First-principles data

orthorhombic VCoSi [Pnma, no. 62] | r2SCAN meta-GGA | ρ: 6.50 g/cm^3
CsPbCl3 [R-3c] | r²SCAN+rVV10 | ρ: 4.26 g/cm^3 | E_hull (compound itself excluded from the hull): 15 meV per atom | cohesive energy of the solid: 3.38 eV/atom; vs experiment: CsPbCl3 (cubic perovskite, Pm-3m): density 4.168 g/cm³ (323 K, X-ray)
orthorhombic Li2GeO3 [Cmc21, no. 36] | r2SCAN meta-GGA | ρ: 3.53 g/cm^3 | E_hull (compound itself excluded from the hull): 5 meV per atom | cohesive energy of the solid: 4.72 eV/atom; vs experiment: density 3.53 g/cm³ (orthorhombic)
hexagonal NaHgSb [P63/mmc, no. 194] | r2SCAN meta-GGA | ρ: 6.52 g/cm^3 | cohesive energy of the solid: 1.67 eV/atom | DOS at the Fermi level: 0.035 per eV per atom
orthorhombic K2PdP2 [Immm, no. 71] | DFT (PBE) | ρ: 3.60 g/cm^3 | E_hull (compound itself excluded from the hull): 156 meV per atom | cohesive energy of the solid: 2.87 eV/atom | DOS at the Fermi level: 0.61 per eV per atom; vs experiment: K2PdP2 (K2PdAs2 type, Cmcm): density 3.142 g/cm³ (X-ray)
tetragonal CuMnCrO4 [P4122, no. 91] | r²SCAN+U | ρ: 5.41 g/cm^3
orthorhombic VCoP [Pnma, no. 62] | r2SCAN meta-GGA | ρ: 6.85 g/cm^3 | E_hull (compound itself excluded from the hull): -151 meV per atom | cohesive energy of the solid: 5.10 eV/atom | DOS at the Fermi level: 0.07 per eV per atom
tetragonal Li3NiF4 [I4/mmm, no. 139] | r²SCAN+U | ρ: 3.46 g/cm^3 | E_hull (compound itself excluded from the hull): 260 meV per atom
rhombohedral KNiCl3 [R-3, no. 148] | r2SCAN meta-GGA | ρ: 2.74 g/cm^3 | cohesive energy of the solid: 3.36 eV/atom
HfTcSb [Pnma] | r2SCAN meta-GGA | ρ: 11.44 g/cm^3 | cohesive energy of the solid: 5.46 eV/atom | DOS at the Fermi level: 0.107 per eV per atom
CsNbBr3 [P-6m2] | r²SCAN+rVV10 | ρ: 4.95 g/cm^3 | E_hull (compound itself excluded from the hull): 57 meV per atom | cohesive energy of the solid: 3.80 eV/atom
melilite-type Y2Be2SiO7 | r2SCAN meta-GGA | ρ: 4.42 g/cm^3 | E_hull (compound itself excluded from the hull): -18 meV per atom | cohesive energy of the solid: 6.81 eV/atom; vs experiment: density 4280 kg/m³